First-principles data

Formula  Space group  Theory  Result
Y₆BiAs₂Se₃  C2/m, No. 12  r2SCAN+rVV10  zz component of the Bi electric-field-gradient tensor in its principal axis system 3.28 ×10²¹ V/m²; Bi quadrupolar asymmetry parameter η_Q 0.03; abs(C_Q) for Bi 33.5 MHz; highest zero-field quadrupole resonance frequency of the Bi nuclei 5.58 MHz; zz component of the As electric-field-gradient tensor in its principal axis system 1.44 ×10²¹ V/m²; As quadrupolar asymmetry parameter η_Q 0.46
Ba2CuCl6  P21/c  r2SCAN+U+rVV10  zz component of the Ba electric-field-gradient tensor in its principal axis system 4.39 ×10²¹ V/m²; Ba quadrupolar asymmetry parameter η_Q 0.52; abs(C_Q) for Ba 25.0 MHz; highest zero-field quadrupole resonance frequency of the Ba nuclei 13.1 MHz; zz component of the Cu electric-field-gradient tensor in its principal axis system -15.4 ×10²¹ V/m²; Cu quadrupolar asymmetry parameter η_Q 0.12
Ba₂CaCu₂ZnO₆  P4/mmm, No. 123  r2SCAN+U  zz component of the Zn electric-field-gradient tensor in its principal axis system -21.3 ×10²¹ V/m²; Zn quadrupolar asymmetry parameter η_Q 0.00; abs(C_Q) for Zn 62.8 MHz; highest zero-field quadrupole resonance frequency of the Zn nuclei 18.8 MHz
Ti₂VIr₂CuAl₂  P4̄m2, No. 115  r²SCAN  zz component of the Ti electric-field-gradient tensor in its principal axis system 0.13 ×10²¹ V/m²; Ti quadrupolar asymmetry parameter η_Q 0.44; abs(C_Q) for Ti 0.765 MHz; highest zero-field quadrupole resonance frequency of the Ti nuclei 0.161 MHz; zz component of the V electric-field-gradient tensor in its principal axis system -0.12 ×10²¹ V/m²; V quadrupolar asymmetry parameter η_Q 0.00
SrPbF₆  Fm3̄m, No. 225  r²SCAN  zz component of the Sr electric-field-gradient tensor in its principal axis system 0.00 ×10²¹ V/m²; zz component of the Pb electric-field-gradient tensor in its principal axis system 0.00 ×10²¹ V/m²; zz component of the F electric-field-gradient tensor in its principal axis system 14.0 ×10²¹ V/m²; F quadrupolar asymmetry parameter η_Q 0.00
Mg₁₆MoAl₁₂  R3m, No. 160  r²SCAN  zz component of the Mo electric-field-gradient tensor in its principal axis system 1.82 ×10²¹ V/m²; Mo quadrupolar asymmetry parameter η_Q 0.00; abs(C_Q) for Mo 0.968 MHz; highest zero-field quadrupole resonance frequency of the Mo nuclei 0.291 MHz
delafossite AgFeO₂  R3̄m, No. 166  r2SCAN+U  zz component of the Ag electric-field-gradient tensor in its principal axis system -17.9 ×10²¹ V/m²; Ag quadrupolar asymmetry parameter η_Q 0.00; zz component of the Fe electric-field-gradient tensor in its principal axis system 3.45 ×10²¹ V/m²; Fe quadrupolar asymmetry parameter η_Q 0.02; zz component of the O electric-field-gradient tensor in its principal axis system 4.13 ×10²¹ V/m²; O quadrupolar asymmetry parameter η_Q 0.02
Sr₃GeO₅  P4/ncc, No. 130  r²SCAN  zz component of the Ge electric-field-gradient tensor in its principal axis system -3.02 ×10²¹ V/m²; Ge quadrupolar asymmetry parameter η_Q 0.00; abs(C_Q) for Ge 14.3 MHz; highest zero-field quadrupole resonance frequency of the Ge nuclei 2.39 MHz
C₉H₁₂OS₅  P1̄, No. 2  r2SCAN+rVV10  zz component of the O electric-field-gradient tensor in its principal axis system -19.0 ×10²¹ V/m²; O quadrupolar asymmetry parameter η_Q 0.92; abs(C_Q) for O 11.7 MHz; highest zero-field quadrupole resonance frequency of the O nuclei 3.15 MHz
Cu₄Au₂Al  Cmmm, No. 65  r²SCAN  zz component of the Al electric-field-gradient tensor in its principal axis system -1.54 ×10²¹ V/m²; Al quadrupolar asymmetry parameter η_Q 0.30; abs(C_Q) for Al 5.45 MHz; highest zero-field quadrupole resonance frequency of the Al nuclei 1.61 MHz
Sr₃Ir₇Ga₂  R3̄m, No. 166  r²SCAN  zz component of the Ga electric-field-gradient tensor in its principal axis system -11.4 ×10²¹ V/m²; Ga quadrupolar asymmetry parameter η_Q 0.00; abs(C_Q) for Ga 47.2 MHz; highest zero-field quadrupole resonance frequency of the Ga nuclei 23.6 MHz
MgCu2Ag  Pmmn  r²SCAN  zz component of the Mg electric-field-gradient tensor in its principal axis system 0.09 ×10²¹ V/m²; Mg quadrupolar asymmetry parameter η_Q 0.14; abs(C_Q) for Mg 0.455 MHz; highest zero-field quadrupole resonance frequency of the Mg nuclei 0.136 MHz; zz component of the Cu electric-field-gradient tensor in its principal axis system 0.88 ×10²¹ V/m²; Cu quadrupolar asymmetry parameter η_Q 0.34
C₇H₁₀AgN₃O₃  P1̄, No. 2  r2SCAN+rVV10  zz component of the Ag electric-field-gradient tensor in its principal axis system -20.4 ×10²¹ V/m²; Ag quadrupolar asymmetry parameter η_Q 0.12
Sc₃Rh  Immm, No. 71  r²SCAN  zz component of the Rh electric-field-gradient tensor in its principal axis system -13.2 ×10²¹ V/m²; Rh quadrupolar asymmetry parameter η_Q 0.30
Ca₂CoRh₂Ir₂B₄  Fmmm, No. 69  r²SCAN  zz component of the Ca electric-field-gradient tensor in its principal axis system -3.44 ×10²¹ V/m²; Ca quadrupolar asymmetry parameter η_Q 0.75; abs(C_Q) for Ca 3.39 MHz; highest zero-field quadrupole resonance frequency of the Ca nuclei 0.684 MHz; zz component of the Co electric-field-gradient tensor in its principal axis system -2.93 ×10²¹ V/m²; Co quadrupolar asymmetry parameter η_Q 0.55
FrCl5  C2/m  r2SCAN+rVV10  zz component of the Fr electric-field-gradient tensor in its principal axis system 4.95 ×10²¹ V/m²; Fr quadrupolar asymmetry parameter η_Q 0.20
Sr6HoSc(BO3)6  R-3  r²SCAN  zz component of the Sr electric-field-gradient tensor in its principal axis system -4.60 ×10²¹ V/m²; Sr quadrupolar asymmetry parameter η_Q 0.74; abs(C_Q) for Sr 34.0 MHz; highest zero-field quadrupole resonance frequency of the Sr nuclei 5.40 MHz; zz component of the Sc electric-field-gradient tensor in its principal axis system 1.64 ×10²¹ V/m²; Sc quadrupolar asymmetry parameter η_Q 0.00
UPdGa  P6̄2m, No. 189  r²SCAN  zz component of the Ga electric-field-gradient tensor in its principal axis system 3.89 ×10²¹ V/m²; Ga quadrupolar asymmetry parameter η_Q 0.76; abs(C_Q) for Ga 16.1 MHz; highest zero-field quadrupole resonance frequency of the Ga nuclei 8.79 MHz
CaYPd  I4mm, No. 107  r²SCAN  zz component of the Ca electric-field-gradient tensor in its principal axis system -1.17 ×10²¹ V/m²; Ca quadrupolar asymmetry parameter η_Q 0.00; abs(C_Q) for Ca 1.15 MHz; highest zero-field quadrupole resonance frequency of the Ca nuclei 0.247 MHz; zz component of the Y electric-field-gradient tensor in its principal axis system 2.61 ×10²¹ V/m²; Y quadrupolar asymmetry parameter η_Q 0.00
BaDy₂CoO₅  Pnma, No. 62  r2SCAN+U  zz component of the Ba electric-field-gradient tensor in its principal axis system 10.5 ×10²¹ V/m²; Ba quadrupolar asymmetry parameter η_Q 0.02; abs(C_Q) for Ba 59.9 MHz; highest zero-field quadrupole resonance frequency of the Ba nuclei 30.0 MHz; zz component of the Co electric-field-gradient tensor in its principal axis system 9.60 ×10²¹ V/m²; Co quadrupolar asymmetry parameter η_Q 0.54
AgPd2O3  P-3m1  r²SCAN  zz component of the Ag electric-field-gradient tensor in its principal axis system -4.03 ×10²¹ V/m²; Ag quadrupolar asymmetry parameter η_Q 0.00; zz component of the O electric-field-gradient tensor in its principal axis system -4.75 ×10²¹ V/m²; O quadrupolar asymmetry parameter η_Q 0.91; abs(C_Q) for O 2.94 MHz; highest zero-field quadrupole resonance frequency of the O nuclei 0.789 MHz
Lu₂Cu(SO₄)₂(TeO₃)₂  P1̄, No. 2  r2SCAN+U  zz component of the Lu electric-field-gradient tensor in its principal axis system -12.7 ×10²¹ V/m²; Lu quadrupolar asymmetry parameter η_Q 0.82; abs(C_Q) for Lu 1072 MHz; highest zero-field quadrupole resonance frequency of the Lu nuclei 213 MHz; zz component of the Cu electric-field-gradient tensor in its principal axis system -18.5 ×10²¹ V/m²; Cu quadrupolar asymmetry parameter η_Q 0.15
NiCu  P3̄m1, No. 164  r²SCAN  zz component of the Ni electric-field-gradient tensor in its principal axis system -1.38 ×10²¹ V/m²; Ni quadrupolar asymmetry parameter η_Q 0.00; abs(C_Q) for Ni 5.41 MHz; highest zero-field quadrupole resonance frequency of the Ni nuclei 2.71 MHz; zz component of the Cu electric-field-gradient tensor in its principal axis system -0.15 ×10²¹ V/m²; Cu quadrupolar asymmetry parameter η_Q 0.00
TiPdAg  P4/nmm, No. 129  r²SCAN  zz component of the Ti electric-field-gradient tensor in its principal axis system 2.56 ×10²¹ V/m²; Ti quadrupolar asymmetry parameter η_Q 0.00; abs(C_Q) for Ti 15.3 MHz; highest zero-field quadrupole resonance frequency of the Ti nuclei 3.27 MHz; zz component of the Pd electric-field-gradient tensor in its principal axis system -9.41 ×10²¹ V/m²; Pd quadrupolar asymmetry parameter η_Q 0.00
TaNbGaB  P3̄m1, No. 164  r²SCAN  zz component of the Ta electric-field-gradient tensor in its principal axis system 9.03 ×10²¹ V/m²; Ta quadrupolar asymmetry parameter η_Q 0.00; abs(C_Q) for Ta 692 MHz; highest zero-field quadrupole resonance frequency of the Ta nuclei 148 MHz; zz component of the Nb electric-field-gradient tensor in its principal axis system 3.84 ×10²¹ V/m²; Nb quadrupolar asymmetry parameter η_Q 0.00
Gd₄O₄(BO₃)Cl  P2₁/c, No. 14  r²SCAN  zz component of the B electric-field-gradient tensor in its principal axis system 2.75 ×10²¹ V/m²; B quadrupolar asymmetry parameter η_Q 0.05; abs(C_Q) for B 2.70 MHz; highest zero-field quadrupole resonance frequency of the B nuclei 1.35 MHz; zz component of the Cl electric-field-gradient tensor in its principal axis system 2.97 ×10²¹ V/m²; Cl quadrupolar asymmetry parameter η_Q 0.14
Ti2VIr  Ama2  r²SCAN  zz component of the V electric-field-gradient tensor in its principal axis system 3.19 ×10²¹ V/m²; V quadrupolar asymmetry parameter η_Q 0.43; abs(C_Q) for V 4.01 MHz; highest zero-field quadrupole resonance frequency of the V nuclei 0.843 MHz
CaLa₂MgRu  P4/mmm, No. 123  r²SCAN  zz component of the Ru electric-field-gradient tensor in its principal axis system -17.1 ×10²¹ V/m²; Ru quadrupolar asymmetry parameter η_Q 0.00; abs(C_Q) for Ru 190 MHz; highest zero-field quadrupole resonance frequency of the Ru nuclei 57.0 MHz
Ca₃Au₃Al  C2/m, No. 12  r²SCAN  zz component of the Al electric-field-gradient tensor in its principal axis system 1.77 ×10²¹ V/m²; Al quadrupolar asymmetry parameter η_Q 0.33; abs(C_Q) for Al 6.27 MHz; highest zero-field quadrupole resonance frequency of the Al nuclei 1.84 MHz
CaNiPN  P4/nmm, No. 129  r²SCAN  zz component of the Ca electric-field-gradient tensor in its principal axis system 0.05 ×10²¹ V/m²; Ca quadrupolar asymmetry parameter η_Q 0.00; abs(C_Q) for Ca 0.049 MHz; highest zero-field quadrupole resonance frequency of the Ca nuclei 0.010 MHz; zz component of the Ni electric-field-gradient tensor in its principal axis system -1.49 ×10²¹ V/m²; Ni quadrupolar asymmetry parameter η_Q 0.00
Y3Mg3AuZn2  P-62m  r²SCAN  zz component of the Y electric-field-gradient tensor in its principal axis system -2.93 ×10²¹ V/m²; Y quadrupolar asymmetry parameter η_Q 0.98; zz component of the Mg electric-field-gradient tensor in its principal axis system -0.16 ×10²¹ V/m²; Mg quadrupolar asymmetry parameter η_Q 0.93; abs(C_Q) for Mg 0.756 MHz; highest zero-field quadrupole resonance frequency of the Mg nuclei 0.202 MHz
Fe₂Pd₄Pt₃  C2/m, No. 12  r²SCAN  zz component of the Fe electric-field-gradient tensor in its principal axis system -0.59 ×10²¹ V/m²